Crystal	Symmetry	Case	Theory	Remark	Result
C$_{6}$H$_{6}$INO	P2$_{1}$, #4	-	HSE06+D3	-	volume per atom 12 A^3/atom
MgCN$_{2}$	R-3m, #166	As$_{N}$, site fraction 1/32	DFT-r2SCAN	-	theoretical largest gap near E$_{F}$ 3.438 eV; theoretical E$_{LUMO}$ − E$_{HOMO}$ 3.438 eV
CaZn$_{2}$Si$_{2}$	I4/mmm, #139	(1 0 1) face, outermost layer Zn, subsurface Si	DFT-r2SCAN	-	E$_{vac}$ − E$_{F}$ 4.6 eV
MgZn2-type TiZn$_{2}$	-	-	r2SCAN+DMFT at 600 K with a fixed double counting	-	relative DMFT spectral weight of the magnetic ions at the poorer gap edge (taken as 0 for no gap or a gap set by a wide band) 0.00 %
Y$_{3}$Ni$_{4}$Sn$_{4}$	Immm, #71	-	DFT-r2SCAN	-	absorption cross section per particle volume (C$_{abs}$/V) for a small sphere immersed in water, 400 to 700 nm 21 μm²/μm³; absorption cross section per particle volume (C$_{abs}$/V) for a small sphere immersed in water, 700 to 1350 nm 8.0 μm²/μm³
CsRbHfO₃	Cmcm	-	r2SCAN+SOC	-	valence-band spin splitting 0.00 meV; valence-band spin-splitting coefficient α 0.00 eV Å; spin-orbit-induced spin splitting in the conduction band 0.00 meV; spin-splitting strength α in the conduction band 0.00 eV Å
Na$_{3}$Cu$_{2}$FeO$_{6}$	C2/m, #12	-	r2SCAN+U	-	shear modulus 79 GPa
Ca$_{2}$MnNi$_{4}$Ge$_{3}$	P-4m2, #115	-	DFT-r2SCAN	-	volume per atom 16 A^3/atom
Er10Ru10C19	Cm	-	DFT-r2SCAN	-	shear modulus 110 GPa; Young's modulus 280 GPa; Poisson's ratio σ 0.27; ρ 9.93 g cm⁻³; bulk modulus under hydrostatic loading 200 GPa; universal anisotropy index A^U 0.12
HfZr$_{2}$Ga$_{3}$Al$_{6}$	Fmmm, #69	-	MS2	doubtful: it includes the strain energy of another functional's geometry	ΔE$_{f}$ -0.5 eV per atom
Hf$_{2}$CP	P6$_{3}$/mmc, #194	-	DFT-r2SCAN	-	ρλ along the worst axis 61.0 ×10⁻¹⁶ Ω m²
NbPt$_{5}$Zn$_{4}$	P4/mmm, #123	-	DFT-r2SCAN	-	bulk elastic modulus 205 GPa
MgFeTi4O10	Amm2	-	r2SCAN+U	-	average self-force constant of Mg 170 N/m; average self-force constant of Fe 161 N/m; average self-force constant of Ti 362 N/m; average self-force constant of O 218 N/m
Sc2PdGa2	P4/mbm	-	DFT-r2SCAN	-	ρλ along the worst axis 28.3 ×10⁻¹⁶ Ω m²
LiBS3	Pnma	-	DFT-r2SCAN	-	hole effective mass along the b axis 1.2 m_0; m$_{h}$* (∥ c) 1.6 m_0; a-axis hole effective mass 3.6 m_0
Zn7S2Se2Te3	C2/m	on the lattice of Sn7S2Se2Te3	DFT-r2SCAN	without LO-TO splitting	maximum zone-center phonon frequency (no LO-TO splitting) 371 cm-1